First-principles data

NdPtSi in I41md by GGA-PBE => unit cell volume (Z = 4) 258.4 Å³, volume per atom 21.53 Å³